Al₁₆Ni₃Ho₄ in P4/mmm, tetragonal was studied in PBE, where its volume of the unit cell (Z = 1) equals 403.9 Å³. Within PET-OMAD-S (machine-learned potential), CuNaI₆ in P-1, triclinic is found to have a unit cell volume of 314.3 Å³ and a number of atoms in the cell of 8. Within r2SCAN, Se₂S in C2, monoclinic is found to have a conventional cell volume (Z = 2) of 171.7 Å³ and a volume per atom of 28.62 Å³. Sc₂Zn₃O₆ in R3m, rhombohedral was studied in SevenNet-l3i5 (machine-learned potential), where its unit cell volume (hexagonal axes) equals 415.5 Å³ and its number of formula units Z equals 3. Within PET-MAD-S 1.6 (machine-learned potential), W₂Si₃Ge in Amm2, orthorhombic is found to have a unit-cell volume (12 atoms) of 165.1 Å³. CuAg3Cl4 in P-43m was studied in PBE, where its unit cell volume equals 204.2 Å³ and its number of atoms in the cell equals 8. Cs4CdIn2Si20 in P42/mmc was studied in HSE06, where its conventional cell volume (Z = 2) equals 1228 Å³. CaWO4 in I41/amd was studied in r2SCAN, where its cell volume V equals 360.7 Å³ and its number of formula units Z equals 4. Within r2SCAN, SrCaFe2As3P in Pm is found to have a volume of the unit cell (8 atoms) of 164.4 Å³. GaYScN₃ in P3m1, trigonal was studied in PBEsol, where its volume of the unit cell (Z = 1) equals 69.60 Å³. Within HSEsol, chalcopyrite silver aluminum telluride is found to have a unit cell volume of 477.0 Å³ and a number of formula units Z of 4. Within PBEsol, C15 TaV2 in Fd-3m is found to have a cell volume V (24 atoms) of 350.5 Å³. Cs2PbZnF6 in Fm-3m was studied in r2SCAN+rVV10, where its volume of the conventional unit cell (40 atoms) equals 715.6 Å³. SrPuO₈Te₂ in C2/m, monoclinic was studied in r2SCAN+rVV10, where its cell volume V equals 382.1 Å³, its number of formula units Z equals 2 and its volume per atom equals 15.92 Å³. Within MACE-MPA-0 (machine-learned potential), KCsPH in P3m1, trigonal is found to have a unit-cell volume (Z = 1) of 132.6 Å³. Within rev-vdW-DF2, BiSnSbS₄ in R3m, rhombohedral is found to have a volume of the conventional unit cell (hexagonal axes, Z = 3) of 526.8 Å³.